First-principles data

- Y5Se6 (C2/m): r²SCAN+rVV10 elastic constant (C46) 21.9 GPa
- Rb2MnP2S6 (P21/c): r²SCAN+rVV10 elastic constant (C44) 10.9 GPa, elastic constant (C55) 8.3 GPa, elastic constant (C66) 8.6 GPa, elastic constant (C15) -9.1 GPa, elastic constant (C25) 0.1 GPa, elastic constant (C35) 1.8 GPa